First-principles data

1. NaBa₂CuO₄ (sodium barium copper oxide) (space group I4/mmm): r2SCAN meta-GGA unit-cell volume (Z = 2) 255.7 Å³, volume per atom 15.98 Å³
2. GaAl₄P₄As (space group R3m): HSE06 hybrid DFT unit-cell volume (hexagonal axes, 30 atoms) 626.7 Å³